{"compound": "La5Mn3N8", "space_group": "Pmmm", "method": "r2SCAN meta-GGA", "magnetisation μ0M in r2SCAN [T]": 0.00}